Q: What does r²SCAN+rVV10 give for Ga2TeS2 in Cc?
A: The bulk modulus B is 33 GPa.

Task: estimate the r²SCAN+rVV10 result for P4/nmm ZrSiS(001) on Im-3m W(100).
Answer: interfacial work of separation 2.59 J m⁻², minimum atom–atom distance between film and substrate 2.33 Å and contact potential difference Φ(ZrSiS) − Φ(W) 0.45 eV

Task: estimate the DD-r²SCANH result for wurtzite CdS in P6_3mc (+0.5% uniaxial strain along [1-100]).
Answer: calculated Eg^dir 2.533 eV
As measured, unstrained CdS (wurtzite, P63mc) has a band gap of 2.42 eV (at Γ).

Q: What does r²SCAN give for Mn3Fe4Co8Ga in Pm-3m?
A: The G is 119 GPa and the Young modulus is 297 GPa.

Q: What does r²SCAN give for TaMoPt2 in P4/mmm?
A: The imaginary dielectric function ε2 (interband only) at 3 eV is 18 and the imaginary dielectric function ε2 (interband only) at 5 eV is 13.

Q: What does r²SCAN with spin–orbit coupling give for hole carriers in InGaSb2 in I-42d (remark: The undoped crystal's own electrons and holes change the coefficient by 10 μV/K or more up to 10¹⁸ per cm³ at 300 K, up to 10¹⁹ at 600 K and up to 10¹⁹ at 900 K, and the second set's often at heavier doping and lower temperature too. Those values, of which some even have their sign reversed, hang on the gap, and on giving electrons and holes the same relaxation time. r2SCAN usually makes a gap too narrow. HSE06 gives these bands a gap of 0.39 eV)?
A: The (S²σ/τ)_max at T = 300 K is 3.9 ×10¹⁰ W/(m K² s), the (S²σ/τ)_max at T = 600 K is 13 ×10¹⁰ W/(m K² s) and the (S²σ/τ)_max at T = 900 K is 29 ×10¹⁰ W/(m K² s).

Task: estimate the r²SCAN result for Zn2HfO4 in C2/m.
Answer: phonon free energy at 50 K 61 meV/atom, phonon free energy at 100 K 59 meV/atom, phonon free energy at 200 K 48 meV/atom, phonon free energy at 298 K 29 meV/atom, phonon free energy at 600 K -65 meV/atom and phonon free energy at 1000 K -247 meV/atom

Task: estimate the r²SCAN with HSE06 band edges result for an Al substitutional on Si (Al_Si) in Ca2ZrTiSi2O10 in P-1 (in the growth that favours it most).
Answer: formation energy E_f of the defect with charge +2 for a Fermi level at the top of the valence band 0.93 eV and formation energy E_f of the defect with charge -1 for a Fermi level at the top of the valence band 3.26 eV